Calculations on As on Si's site next to N on C's site in 4H-SiC [P63mc] with HSE06 yield a charge-state transition level (2+/+) referenced to the VBM of 1.82 eV, a charge-state transition level (2+/+) under the CBM of 1.32 eV, a charge-state transition level (+/0) referenced to the VBM of 1.83 eV and a charge-state transition level (+/0) under the CBM of 1.31 eV.
With r2SCAN, we obtain for a missing Sc atom (VSc) in bixbyite scandia (remark: the host may rearrange around v_Sc(+1)) a charge-state transition level (+/0) referenced to the VBM of 0.24 eV.
Calculations on a La dopant on a Ba site (LaBa) in BaCuScS3 [Cmcm, no. 63] with r2SCAN with HSE06 band edges yield a charge-state transition level (+/0) referenced to the VBM of 1.74 eV and a charge-state transition level (+/0) under the CBM of 0.03 eV.
With HSE06, we obtain for C on As's site in chalcopyrite MgSnAs2 [I-42d] a charge-state transition level (0/-) referenced to the VBM of 0.03 eV and a charge-state transition level (0/-) under the CBM of 1.27 eV.
Calculations on a Hf dopant on a La site next to a Si dopant on a La site (HfLa–SiLa) in hexagonal lanthana with r2SCAN (remark: the host may rearrange around Hf_La–Si_La(0)) yield a charge-state transition level (2+/0) referenced to the VBM of 3.70 eV.
With r2SCAN, we obtain for interstitial H in amorphous SrTiO3 (mean over sites) (remark: the same calculation in HSE06 failed its lab check; a learned potential made the glass) a charge-state transition level (+/0) referenced to the VBM of 3.21 eV, a charge-state transition level (0/-) referenced to the VBM of 2.86 eV and a charge-state transition level (+/-) referenced to the VBM of 3.03 eV.
With HSE06, we obtain for a Cd dopant on a Ga site next to a F interstitial defect (Cd_{Ga}–F_{i}) in gallium nitride (remark: Cd_Ga–F_i(+1) can rearrange into a lower defect; Cd_Ga–F_i can rearrange into a lower defect) a charge-state transition level (+/0) referenced to the VBM of 0.24 eV and a charge-state transition level (+/0) under the CBM of 2.96 eV.
Calculations on N on O's site in Sr2InNbO6 [P21/c] (site 4e at 0.19 0.21 0.46) with HSE06 (remark: further charges may be stable) yield a charge-state transition level (3+/2+) referenced to the VBM of 1.51 eV, a charge-state transition level (3+/2+) under the CBM of 3.76 eV, a charge-state transition level (2+/-) referenced to the VBM of 1.83 eV and a charge-state transition level (2+/-) under the CBM of 3.45 eV.
Calculations on Al on Zn's site in Cu2ZnSnSe4 [I-42m] with r2SCAN with HSE06 band edges yield a charge-state transition level (+/0) referenced to the VBM of 0.60 eV and a charge-state transition level (+/0) under the CBM of 0.01 eV.
With r2SCAN+rVV10 with HSE06 band edges, we obtain for antisite Dy on the Tb sublattice (DyTb) in Cs3Tb2DyS6 [C2/m, no. 12] (remark: 4f levels left out) a charge-state transition level (+/0) referenced to the VBM of 0.04 eV and a charge-state transition level (+/0) under the CBM of 2.95 eV.
With DD-RSH-CAM, we obtain for a missing Li atom (VLi) in LiTlHPO3 [C2, no. 5] (remark: further charges may be stable) a charge-state transition level (0/-) referenced to the VBM of 1.72 eV, a charge-state transition level (0/-) under the CBM of 4.63 eV, a charge-state transition level (-/2-) referenced to the VBM of 5.83 eV, a charge-state transition level (-/2-) under the CBM of 0.52 eV, a charge-state transition level (2-/3-) referenced to the VBM of 6.22 eV and a charge-state transition level (2-/3-) under the CBM of 0.13 eV.
With HSE06, we obtain for a F dopant on an O site next to a missing O atom (FO–VO) in disilicon dinitride oxide [Cmc2_1, no. 36] a charge-state transition level (3+/+) referenced to the VBM of 0.87 eV, a charge-state transition level (3+/+) under the CBM of 5.74 eV, a charge-state transition level (+/-) referenced to the VBM of 3.84 eV, a charge-state transition level (+/-) under the CBM of 2.77 eV, a charge-state transition level (-/2-) referenced to the VBM of 6.00 eV and a charge-state transition level (-/2-) under the CBM of 0.60 eV.
With HSE06, we obtain for a missing Al atom (VAl) in BeAl2SiN4 [I-42m, no. 121] a charge-state transition level (2-/3-) referenced to the VBM of 3.36 eV and a charge-state transition level (2-/3-) under the CBM of 1.33 eV.
With r2SCAN+rVV10 with HSE06 band edges, we obtain for an Al dopant on a Sn site (AlSn) in Cd2Sn2SbP3 [C2, no. 5] a charge-state transition level (0/-) referenced to the VBM of 0.03 eV and a charge-state transition level (0/-) under the CBM of 0.78 eV.
With DD-RSH-CAM, we obtain for a missing Se atom (VSe) in La3ZnGaSe7 [P6_3, no. 173] (site 6c at 0.09 0.57 0.73) (remark: further charges may be stable) a charge-state transition level (2+/0) referenced to the VBM of 1.25 eV and a charge-state transition level (2+/0) under the CBM of 1.44 eV.
With r2SCAN with HSE06 band edges, we obtain for a Pm dopant on a Ca site (PmCa) in weberite calcium pyroantimonate (site 4c at 0.25 0.25 0.25) (remark: 4f levels left out) a charge-state transition level (+/0) referenced to the VBM of 3.76 eV and a charge-state transition level (+/0) under the CBM of 0.02 eV.
With r2SCAN with HSE06 band edges, we obtain for Ag vacancy in Ag2ScInO4 [P-3m1] a charge-state transition level (0/-) referenced to the VBM of 0.10 eV and a charge-state transition level (0/-) under the CBM of 2.08 eV.
Calculations on Hf on Al's site next to Li on Al's site in wurtzite AlN [P63mc] with PBE0 yield a charge-state transition level (+/0) referenced to the VBM of 1.06 eV and a charge-state transition level (0/-) referenced to the VBM of 1.65 eV.
With HSE06, we obtain for a Li dopant on a Zn site (LiZn) in MgZnTe2 [P-4m2, no. 115] (remark: further charges may be stable) a charge-state transition level (0/-) referenced to the VBM of 0.10 eV and a charge-state transition level (0/-) under the CBM of 2.44 eV.
With r2SCAN with HSE06 band edges, we obtain for an Al dopant on a Mg site (AlMg) in CaMg2As2 [P-3m1, no. 164] a charge-state transition level (+/0) referenced to the VBM of 1.88 eV and a charge-state transition level (+/0) under the CBM of 0.03 eV.
With r2SCAN with HSE06 band edges, we obtain for a native Cu interstitial (Cu_{i}) in Cu3PSe3S [Cm, no. 8] a charge-state transition level (+/0) referenced to the VBM of 0.91 eV and a charge-state transition level (+/0) under the CBM of 0.22 eV.
With HSE06, we obtain for antisite In on the N sublattice (InN) in indium nitride (remark: further charges may be stable) a charge-state transition level (+/0) referenced to the VBM of 0.67 eV and a charge-state transition level (+/0) under the CBM of 0.00 eV.
With HSE06, we obtain for a missing As atom (VAs) in tilasite (CaMg(AsO4)F) (remark: further charges may be stable) a charge-state transition level (2+/+) referenced to the VBM of 1.76 eV, a charge-state transition level (2+/+) under the CBM of 4.55 eV, a charge-state transition level (+/0) referenced to the VBM of 3.33 eV, a charge-state transition level (+/0) under the CBM of 2.99 eV, a charge-state transition level (0/-) referenced to the VBM of 3.50 eV and a charge-state transition level (0/-) under the CBM of 2.81 eV.
Calculations on an Al dopant on a Ge site (AlGe) in TlLaGeSe4 [Pbca, no. 61] with r2SCAN+rVV10 with HSE06 band edges yield a charge-state transition level (+/0) referenced to the VBM of 0.02 eV, a charge-state transition level (+/0) under the CBM of 1.97 eV, a charge-state transition level (0/-) referenced to the VBM of 0.21 eV and a charge-state transition level (0/-) under the CBM of 1.78 eV.